First-principles data

| crystal | symmetry | theory | result |
|---|---|---|---|
| ScHfZr₃AlN₂ | P3m1, #156 | DFT-PBEsol | cell volume (8 atoms) 134.3 Å³ |
| alpha-lithium gallate | - | DFT-PBEsol | volume of the unit cell (hexagonal axes) 105.9 Å³; number of formula units Z 3; volume per atom 8.826 Å³ |
| HfTa2TiSi4 | R3m | MACE-MPA-0 (machine-learned potential) | unit cell volume (hexagonal axes, 24 atoms) 407.6 Å³; volume per atom 16.98 Å³ |
| Pd₆SnBi₂ | Pnma, #62 | r²SCAN+rVV10 | unit cell volume (36 atoms) 641.9 Å³ |